Computed values

## trigonal BaLaAl2Ge2 [#164], neutral aluminum antisite on the germanium site, 54 atoms per supercell
HSE06 results
remark: doubtful: the cells may differ in a second way, such as a distortion that only some of them made, so their differences needn't come from the stated change
electronic density of states near the Fermi level (within about 0.4 eV): 0.352 states/eV per atom

## tau-manganese aluminum, cobalt-on-manganese substitution, substituted fraction x = 1/16
r2SCAN+rVV10 results
remark: doubtful
electronic density of states near the Fermi level (within about 0.4 eV): 0.526 states/eV per atom
spin polarization around the Fermi energy: -40.10 %
total spin moment per cell: 39.52 Bohr magnetons
maximum atom-resolved spin moment: 2.935 Bohr magnetons

## Ta5NbCd3Ag [Amm2]
LDA results
electronic density of states near the Fermi level (within about 0.4 eV): 0.572 states/eV per atom

## triclinic Hf3Ge [#1]
vdW-DF2 results
electronic density of states near the Fermi level (within about 0.4 eV): 0.879 states/eV per atom

## NbCo2Al3 [P4/mmm], neutral Al vacancy (4-fold site), 24-atom cell
r2SCAN results
electronic density of states near the Fermi level (within about 0.4 eV): 0.422 states/eV per atom

## trigonal Mo2WSi3C6 [#156]
HSE06 results
electronic density of states near the Fermi level (within about 0.4 eV): 0.302 states/eV per atom

## monoclinic VMoSb4 [#8], tungsten-on-molybdenum substitution, substituted fraction x = 1/6
PBEsol results
electronic density of states near the Fermi level (within about 0.4 eV): 0.523 states/eV per atom

## trigonal ordered Hf0.5Zr0.5Se1.25Te0.75 [#156], neutral vacancy on the selenium sublattice (site 5 of 5), 36 atoms per supercell
rev-vdW-DF2 results
electronic density of states near the Fermi level (within about 0.4 eV): 0.379 states/eV per atom

## monoclinic Ca2Au3Sn2 [#12], neutral vacancy on the tin sublattice (11-fold site), 42 atoms per supercell
N12 results
electronic density of states near the Fermi level (within about 0.4 eV): 0.371 states/eV per atom

## tetragonal Ta2MoGa [#123], tin-on-gallium substitution, substituted fraction x = 1/8
WC results
electronic density of states near the Fermi level (within about 0.4 eV): 0.604 states/eV per atom

## tetragonal LaScRhSi2 [#119]
AM05 results
electronic density of states near the Fermi level (within about 0.4 eV): 0.439 states/eV per atom

## monoclinic BaGd2S3 [#12]
HSE06 results
electronic density of states near the Fermi level (within about 0.4 eV): 0.322 states/eV per atom
maximum atom-resolved spin moment: 7.130 Bohr magnetons

## Zr5Ge4 [P63/mcm], Sc substituting for Zr (8-fold site), 1 in 20
HISS results
electronic density of states near the Fermi level (within about 0.4 eV): 0.411 states/eV per atom

## cubic MgNi2Al [#225], neutral carbon at an interstitial site, 32 atoms per supercell
r2SCAN results
electronic density of states near the Fermi level (within about 0.4 eV): 0.465 states/eV per atom

## trigonal Ag2IrF6 [#162]
PBEsol results
electronic density of states near the Fermi level (within about 0.4 eV): 0.616 states/eV per atom
spin polarization around the Fermi energy: -46.60 %
maximum atom-resolved spin moment: 0.522 Bohr magnetons

## RhPt3 [Fmmm]
r2SCAN+SOC results
electronic density of states near the Fermi level (within about 0.4 eV): 1.458 states/eV per atom

## beta-molybdenum digermanide, antimony-on-germanium substitution, substituted fraction x = 1/18
vdW-DF3-opt1 results
electronic density of states near the Fermi level (within about 0.4 eV): 0.276 states/eV per atom

## orthorhombic CaYPd4Si2P2 [#31], m/n superlattice, m = 2, n = 2
PBEsol results
electronic density of states near the Fermi level (within about 0.4 eV): 0.411 states/eV per atom

## monoclinic MnV5B8 [#5], -0.5% isotropic strain within the (100) plane
r2SCAN results
electronic density of states near the Fermi level (within about 0.4 eV): 0.354 states/eV per atom
spin polarization around the Fermi energy: 2.94 %
maximum atom-resolved spin moment: 2.247 Bohr magnetons

## Pd12Ag3Ga [P4/mmm]
PBEsol results
electronic density of states near the Fermi level (within about 0.4 eV): 0.934 states/eV per atom

## tetragonal WNi12Zn3 [#123], cobalt-on-nickel substitution (site 4 of 5), 8.33% Co-doped
HSEsol results
electronic density of states near the Fermi level (within about 0.4 eV): 0.285 states/eV per atom
spin polarization around the Fermi energy: -37.30 %
total spin moment per cell: 4.43 Bohr magnetons
maximum atom-resolved spin moment: 1.898 Bohr magnetons

## monoclinic Ti6C3N2 [#12], -2% isotropic strain within the (010) plane
HSE06 results
electronic density of states near the Fermi level (within about 0.4 eV): 0.265 states/eV per atom

## BaRh2Ge2 [I4/mmm]
BEEF-vdW results
electronic density of states near the Fermi level (within about 0.4 eV): 0.384 states/eV per atom

## Nb5Pt4Cu [P4/mmm], neutral Nb-on-Pt antisite (site 1 of 2), 40-atom cell
rMS-RPBEl results
electronic density of states near the Fermi level (within about 0.4 eV): 0.771 states/eV per atom

## orthorhombic CaVO3, gold-on-vanadium substitution, substituted fraction x = 1/8
OFR2 results
electronic density of states near the Fermi level (within about 0.4 eV): 0.313 states/eV per atom

## monoclinic Zr2Fe2Ga [#12]
HISS results
electronic density of states near the Fermi level (within about 0.4 eV): 0.357 states/eV per atom

## hexagonal La6InPb2 [#189]
HSE06 results
electronic density of states near the Fermi level (within about 0.4 eV): 1.082 states/eV per atom

## A15 Ta3Au [Pm-3n], Ru substituting for Au, 1 in 8
rev-vdW-DF2 results
electronic density of states near the Fermi level (within about 0.4 eV): 1.032 states/eV per atom

## tetragonal TiMnAl2 [#123], copper-on-manganese substitution, substituted fraction x = 1/8
HSE06 results
remark: doubtful: the cells may be in different spin or electronic states, so their differences needn't come from the stated change
electronic density of states near the Fermi level (within about 0.4 eV): 0.352 states/eV per atom
spin polarization around the Fermi energy: -24.33 %
total spin moment per cell: 30.18 Bohr magnetons
maximum atom-resolved spin moment: 4.062 Bohr magnetons

## tetragonal uranium diantimonide (USb2) [#129], phosphorus-on-antimony substitution (5-fold site), substituted fraction x = 1/16
r2SCAN results
remark: doubtful: the cells may be in different spin or electronic states, so their differences needn't come from the stated change
electronic density of states near the Fermi level (within about 0.4 eV): 0.883 states/eV per atom

## tetragonal Zr4IrPt [#124], neutral vacancy on the iridium sublattice, 24 atoms per supercell
optPBE-vdW results
remark: doubtful: the average over energy may be far from the value at the Fermi level itself, and can even change the other way
electronic density of states near the Fermi level (within about 0.4 eV): 1.255 states/eV per atom

## tetragonal Ti4CrWGa4 [#83]
LDA results
electronic density of states near the Fermi level (within about 0.4 eV): 0.685 states/eV per atom
spin polarization around the Fermi energy: -18.68 %
maximum atom-resolved spin moment: 2.470 Bohr magnetons